Calculated properties

* cesium lead plutonium selenide (Cs₂PbPuSe₄) in P2/m: r2SCAN+rVV10 Pu 5f electron count per atom (filled states) 5.1, plutonium 5f band centre (filled states only, valence band top at zero) -1.43 eV, Se 4p electron count per atom (filled states) 4.7, selenium 4p band centre (filled states only, valence band top at zero) -1.79 eV